FeIrPtGa (F-43m) / TM / cell volume per atom 13.8 Å³/atom
Ti4ErCa3O12 (Pm) / r²SCAN+U / cell volume per atom 11.2 Å³/atom